DFT results

tetragonal AgClCsF (space group P4/mmm) by PET-MAD-S 1.6 (machine-learned potential) -> unit cell volume (4 atoms) 118.9 Å³
BaCuSb (space group P63/mmc) by MS1 -> cell volume 174.4 Å³, number of formula units Z 2
RbCa2O6At (space group R-3) by r2SCAN+D3(BJ)-ATM -> cell volume (hexagonal axes) 498.4 Å³, number of formula units Z 3
orthorhombic GeNi4Si3Zr3 (space group Imm2) by r²SCAN -> unit cell volume (Z = 2) 315.5 Å³
monoclinic ordered Cd0.75Hg0.25Te (space group Cm) by PET-OMat-S (machine-learned potential) -> volume of the conventional unit cell (16 atoms) 584.3 Å³
tetragonal Mo-Ga compound Mo2Ga5 (space group P4/mbm) by PBE -> cell volume (Z = 2) 228.3 Å³
rhombohedral LiLuTe2 (lithium lutetium telluride) (space group R-3m) by HSE06 -> cell volume V (hexagonal axes, 12 atoms) 332.7 Å³, volume per atom 27.73 Å³
tetragonal GeSr4Te5 (space group I4/mmm) by PET-OMat-S (machine-learned potential) -> volume of the conventional unit cell 723.8 Å³, number of formula units Z 2, volume per atom 36.19 Å³
spinel Co3O4 by PET-OMat-S (machine-learned potential) -> volume of the unit cell (56 atoms) 539.1 Å³
rhombohedral Ga2SSe (space group R3m) by PET-OMAD-S+D3(BJ) (machine-learned potential) -> volume of the conventional unit cell (hexagonal axes) 258.1 Å³, number of formula units Z 3
Ba2SeS (space group R3m) by r2SCAN+rVV10 -> unit cell volume (hexagonal axes) 410.5 Å³, number of atoms in the cell 12, volume per atom 34.21 Å³
rhombohedral Rb4LiBiSe (rubidium lithium bismuth selenide) (space group R3m) by HSE06 -> unit-cell volume (hexagonal axes, Z = 3) 971.9 Å³, volume per atom 46.28 Å³
LaNi3Ga2 (space group P-62m) by PBE -> volume of the unit cell (Z = 3) 289.3 Å³
tetragonal MoSi (molybdenum silicide) (space group P4/nmm) by N12 -> conventional cell volume 55.69 Å³, number of atoms in the cell 4
orthorhombic Sc3InN4 (scandium indium nitride) (space group Cmmm) by PET-OMat-S (machine-learned potential) -> cell volume V 190.4 Å³, number of formula units Z 2
tetragonal Zr4AuP (zirconium gold phosphide) (space group P4/mcc) by PET-OMAD-S (machine-learned potential) -> unit cell volume 231.6 Å³, number of atoms in the cell 12
monoclinic ScGa3O6 (scandium gallium oxide) (space group Cm) by MACE-MPA-0 (machine-learned potential) -> conventional cell volume 218.8 Å³, number of formula units Z 2, volume per atom 10.94 Å³
cubic Hf2Rh6B (hafnium rhodium boride) (space group Fm-3m) by r²SCAN -> volume of the conventional unit cell (Z = 4) 509.4 Å³
hexagonal CGe (space group P63/mmc) by rev-vdW-DF2 -> unit cell volume 64.27 Å³, number of atoms in the cell 4
YMn2C2 (space group I4/mmm) by PBEsol -> unit cell volume 114.4 Å³, number of formula units Z 2, volume per atom 11.44 Å³
monoclinic Bi3SiTh4 (space group P2/c) by r2SCAN+rVV10 -> unit-cell volume (16 atoms) 515.7 Å³
hexagonal HfSTe (space group P-6m2) by rev-vdW-DF2 -> unit cell volume 151.9 Å³, number of formula units Z 2, volume per atom 25.31 Å³
cubic Fe (space group Fm-3m) by PET-OMat-S (machine-learned potential) -> cell volume V (4 atoms) 41.31 Å³
rhombohedral AlB3Sb4 (space group R3m) by LDA -> cell volume (hexagonal axes) 479.9 Å³, number of atoms in the cell 24
tetragonal SrCu2O2 (strontium copper oxide) (space group I41/amd) by PBEsol -> cell volume 285.8 Å³, number of formula units Z 4, volume per atom 14.29 Å³
Sr2ScAg4Ge3 (space group P-4m2) by PBEsol -> unit cell volume (Z = 1) 216.3 Å³
monoclinic AcClO4W (space group P21/c) by r²SCAN -> cell volume 479.1 Å³, number of formula units Z 4
orthorhombic La3Mn2N5 (lanthanum manganese nitride) (space group Immm) by PET-OMat-S (machine-learned potential) (remark: not the ground state) -> unit-cell volume 286.2 Å³, number of formula units Z 2
monoclinic Ga2AlTe3 (gallium aluminum telluride) (space group C2/m) by vdW-DF3-opt2 -> volume of the conventional unit cell 736.1 Å³, number of formula units Z 4
tetragonal CCl4 (space group I-42m) by rVV10 -> cell volume (Z = 2) 238.4 Å³, volume per atom 23.84 Å³
monoclinic AlSc6InN8 (aluminum scandium indium nitride) (space group C2/m) by PET-OMat-S+D3(BJ) (machine-learned potential) -> cell volume V 354.9 Å³, number of formula units Z 2
tetragonal Fe-Pt-Li compound FePt2Li (space group P4/mmm) by PBEsol (remark: not the ground state) -> unit-cell volume (4 atoms) 52.95 Å³